First-principles data

CrFePd$_6$ [P4/mmm] was studied in r2SCAN, where its mean Bader charge (Cr) equals 1.00 e, its mean Bader charge (Fe) equals 0.86 e and its mean Bader charge (Pd) equals -0.31 e.
Ra$_3$PuSe$_7$ [Imm2] was studied in HSE06, where its calculated least direct gap equals 1.40 eV.
InBP2 [Pmc21] was studied in r2SCAN (remark: doubtful: the gap is so narrow that the bands may be inverted), where its hole mass (harmonic mean over directions) equals 0.291 m_e.
Within r2SCAN with HSE06 band edges, ScH2 on Si(001) (remark: this method failed its lab check) is found to have an electron barrier of 0.15 eV and a hole barrier of 0.97 eV.
Within r2SCAN, a neutral B vacancy in Nb2OsB2 [P4/mnc] (B-rich) is found to have a unrelaxed formation energy of 2.52 eV and a change of net moment of 0.0 μB.
Within r2SCAN, amorphous Hf59Sr24Si10Zr7 oxide (remark: a learned potential made the glass) is found to have a static dielectric constant of 15.018.
Within r2SCAN, Ca$_4$AuCu [I422] (+2% (001) biaxial strain) is found to have a density of states within about 0.2 eV of the Fermi level of 0.696 states/eV per atom, an energy relative to the unstrained cell of 4.979 meV/atom and a mean in-plane stress, positive in tension of 1.274 GPa.
C$_{10}$H$_6$AgNO$_2$ [C2/c] was studied in r2SCAN+rVV10, where its mean Bader charge (Ag) equals 0.64 e, its mean Bader charge (C) equals 0.26 e, its mean Bader charge (O) equals -1.23 e, its mean Bader charge (N) equals -1.29 e and its mean Bader charge (H) equals 0.08 e.
The (221) facet of CsCl-type DyAl was studied in r2SCAN, where its surface energy equals 1.30 J/m².
Within r2SCAN+rVV10, Rb$_2$PuBr$_6$ [Fm-3m] is found to have an electron density of states mass of 8.2 m_e, an effective density of conduction states at 300 K of 5.8e+20 per cm³, a distance to the next conduction band of its spin of 0.01 eV, a hole density of states mass of 23 m_e, an effective density of valence states at 300 K of 2.8e+21 per cm³ and a distance to the next valence band of its spin of 0.07 eV.
Within r2SCAN+rVV10, CdGaSbTe [R3m] is found to have an elastic constant (C11) of 80.3 GPa, an elastic constant (C12) of 30.5 GPa, an elastic constant (C13) of 28.7 GPa, an elastic constant (C33) of 96.4 GPa, an elastic constant (C44) of 19.2 GPa and an elastic constant (C14) of -6.7 GPa.
NbMo$_2$Cr [F-43m] was studied in r2SCAN, where its reflectance (450 nm) equals 60 %, its reflectance (550 nm) equals 61 %, its reflectance (633 nm) equals 64 % and its reflectance (650 nm) equals 64 %.
VO(PO$_4$) [P4/n] (temperature: 300 K) was studied in r2SCAN+rVV10, where its frequency below which heat is carried (50%) equals 81 cm-1 and its frequency below which heat is carried (90%) equals 340 cm-1.
Within r2SCAN, ScHf$_3$ [Pm-3m] is found to have a shear modulus of 41 GPa and a Young's modulus of 106 GPa.
BaNiS$_2$O$_8$ [R-3] was studied in PBEsol, where its energy of formation equals -1.79 eV per atom.
Zr2SbAs [P63/mmc] was studied in r2SCAN (remark: metallic, and in good metals electrons carry most of the heat), where its bulk over shear modulus equals 1.78, its longitudinal sound speed equals 5.31 km/s, its transverse sound speed equals 3.01 km/s, its mean sound speed equals 3.35 km/s, its Debye temperature equals 353 K and its minimum lattice thermal conductivity equals 0.79 W/(m K).